compound & symmetry & theory & result \\
\hline
Bi12 Rh3 V1 & No. 148 & r2SCAN+rVV10 & conventional cell volume (hexagonal axes, 48 atoms) 1376 Å³ \\
As1 In3 N2 & No. 44 & PBE+D4 & conventional cell volume (Z = 2) 232.3 Å³; volume per atom 19.36 Å³ \\